Simulation summary

V3O7 (Pmmn), at 600 K; r²SCAN+U+rVV10; median phonon MFP for thermal transport: 15 nm; median v_g of heat-carrying phonons: 3.4 km s⁻¹; median relaxation time of heat-carrying phonons: 4.4 ps
MgNi2IrO6 (R3), at 300 K; r²SCAN+U; median phonon MFP for thermal transport: 62 nm; median v_g of heat-carrying phonons: 3.3 km s⁻¹; median relaxation time of heat-carrying phonons: 17 ps
melilite-type Ba2ZnGe2OS6, at 300 K; DFT (r2SCAN); median phonon MFP for thermal transport: 62 nm; median v_g of heat-carrying phonons: 2.1 km s⁻¹; median relaxation time of heat-carrying phonons: 26 ps
InAlMoO6 (P4_2nm), at 600 K; DFT (r2SCAN); median phonon MFP for thermal transport: 9.7 nm; median v_g of heat-carrying phonons: 3.4 km s⁻¹; median relaxation time of heat-carrying phonons: 2.7 ps
MgCrV(PO4)2F2 (P-1), at 600 K; r²SCAN+U; median phonon MFP for thermal transport: 5.2 nm; median v_g of heat-carrying phonons: 3.5 km s⁻¹; median relaxation time of heat-carrying phonons: 1.6 ps
BaSr2Mn2Si4O14 (C2), at 300 K; r²SCAN+U; median phonon MFP for thermal transport: 39 nm; median v_g of heat-carrying phonons: 3.2 km s⁻¹; median relaxation time of heat-carrying phonons: 10 ps
KHoP4O12 (C2/c), at 300 K; DFT (r2SCAN); median phonon MFP for thermal transport: 6.4 nm; median v_g of heat-carrying phonons: 2.3 km s⁻¹; median relaxation time of heat-carrying phonons: 2.8 ps
Li2WO4-IV (C2/c), at 300 K; DFT (r2SCAN); median phonon MFP for thermal transport: 19 nm; median v_g of heat-carrying phonons: 2.6 km s⁻¹; median relaxation time of heat-carrying phonons: 7.1 ps
AlSiS3 (P-31m), at 300 K; r²SCAN+rVV10; median phonon MFP for thermal transport: 59 nm; median v_g of heat-carrying phonons: 4.5 km s⁻¹; median relaxation time of heat-carrying phonons: 9.6 ps
FeB2O4 (P-1), at 600 K; r²SCAN+U; median phonon MFP for thermal transport: 6.6 nm; median v_g of heat-carrying phonons: 4.1 km s⁻¹; median relaxation time of heat-carrying phonons: 1.7 ps
triclinic NaTiSi2O6, at 600 K; r²SCAN+U; median phonon MFP for thermal transport: 6.2 nm; median v_g of heat-carrying phonons: 3.6 km s⁻¹; median relaxation time of heat-carrying phonons: 1.8 ps
Ba2Mg2As2O (C2/m), at 300 K; DFT (r2SCAN); median phonon MFP for thermal transport: 28 nm; median v_g of heat-carrying phonons: 2.4 km s⁻¹; median relaxation time of heat-carrying phonons: 10 ps
ZnBr2 (I41/acd), at 300 K; r²SCAN+rVV10; median phonon MFP for thermal transport: 14 nm; median v_g of heat-carrying phonons: 1.3 km s⁻¹; median relaxation time of heat-carrying phonons: 9.7 ps
Gd3AlCrS7 (P1), at 300 K; DFT (r2SCAN); median phonon MFP for thermal transport: 34 nm; median v_g of heat-carrying phonons: 2.4 km s⁻¹; median relaxation time of heat-carrying phonons: 13 ps
Cd4SeS3 (R3m), at 300 K; r²SCAN+rVV10; median phonon MFP for thermal transport: 86 nm; median v_g of heat-carrying phonons: 1.8 km s⁻¹; median relaxation time of heat-carrying phonons: 40 ps
Pb3TiO5 (P2_1), at 300 K; DFT (r2SCAN); median phonon MFP for thermal transport: 18 nm; median v_g of heat-carrying phonons: 1.5 km s⁻¹; median relaxation time of heat-carrying phonons: 12 ps
Zn8Se7S (F-43m), at 300 K; DFT (r2SCAN); median phonon MFP for thermal transport: 190 nm; median v_g of heat-carrying phonons: 2.2 km s⁻¹; median relaxation time of heat-carrying phonons: 66 ps
ZnPdScO4 (C2/c), at 300 K; DFT (r2SCAN); median phonon MFP for thermal transport: 150 nm; median v_g of heat-carrying phonons: 3.1 km s⁻¹; median relaxation time of heat-carrying phonons: 38 ps
Zn4SeS3 (P-43m), at 600 K; DFT (r2SCAN); median phonon MFP for thermal transport: 120 nm; median v_g of heat-carrying phonons: 2.8 km s⁻¹; median relaxation time of heat-carrying phonons: 34 ps
CaN (C2/m), at 600 K; DFT (r2SCAN); median phonon MFP for thermal transport: 7.8 nm; median v_g of heat-carrying phonons: 3.6 km s⁻¹
GdCuO2 (R-3m), at 300 K; DFT (r2SCAN); median phonon MFP for thermal transport: 150 nm; median v_g of heat-carrying phonons: 2.8 km s⁻¹; median relaxation time of heat-carrying phonons: 46 ps
Ag2SnTe3 (Cmc2_1), at 300 K; r²SCAN+rVV10; median phonon MFP for thermal transport: 18 nm; median v_g of heat-carrying phonons: 1.3 km s⁻¹; median relaxation time of heat-carrying phonons: 11 ps
SrCaCdP2 (Cmc2_1), at 300 K; r²SCAN+rVV10; median phonon MFP for thermal transport: 50 nm; median v_g of heat-carrying phonons: 2.6 km s⁻¹; median relaxation time of heat-carrying phonons: 15 ps
Ca2HfSnN4 (P2/m), at 600 K; DFT (r2SCAN); median phonon MFP for thermal transport: 7.3 nm; median v_g of heat-carrying phonons: 3.4 km s⁻¹; median relaxation time of heat-carrying phonons: 2.4 ps